DFT-PBEsol run on PbSnLi2Se3 (Cm, #8) finished: polycrystalline transverse sound velocity = 1.682 km s⁻¹, Debye temperature from elastic constants = 192.6 K
DFT-r2SCAN run on CuPt2Ti (P4/mmm, #123) finished: shear modulus G = 60 GPa, elastic modulus (E) = 166 GPa
DFT-r2SCAN run on Mg4P6N12S (I-43m, #217) (remark: without LO-TO splitting) finished: highest Γ-point phonon frequency = 1165 cm⁻¹
DFT-r2SCAN run on Pd2Ba6P (Pnnm, #58) finished: net magnetic moment μ = 0.1 μB per atom
r2SCAN+rVV10 run on GaIrS3 (P21/m) finished: mean energy of the filled sulfur 3p states measured from the valence band edge = -3.88 eV
DFT-r2SCAN run on NbGaO4 (I-4, #82) (remark: without LO-TO splitting) finished: highest Γ-point phonon frequency = 1031 cm⁻¹
DFT-r2SCAN run on In5SrBa4 (P4/mmm, #123) finished: net magnetic moment μ = 0.0 μB per atom
vdW-DF2 run on 3R-WS2 (R3m) finished: K0 = 49 GPa; vs experiment: WS2 (P63/mmc): bulk modulus 61 GPa
PET-MAD-S 1.6+D3(BJ) (machine-learned potential) run on SnPtS2Se2 (C2/m), +1.6% uniaxial strain along [001] finished: strain energy = 2.057 meV/atom, uniaxial stress (+ tensile, − compressive) = 1.824 GPa
DFT-r2SCAN run on hexagonal FeBaO3(10-11) slab finished: surface energy γ = 0.9 J/m²
r2SCAN shifted to the HSE06 gap+SOC run on Pb4RaSe5 (Immm, #71) finished: calculated absorption onset energy minus bandgap = 0.14 eV, threshold energy for direct absorption of 10 per micrometer = 1.61 eV, coefficient of direct absorption for 589 nm light = 36 per μm, ideal PCE at 0.5 μm absorber thickness (direct transitions only) = 24.2 %
TM run on PbIn2SnO6 (R-3), at 6 GPa (remark: doubtful) finished: hole effective mass (harmonic mean over directions) = 1.472 m₀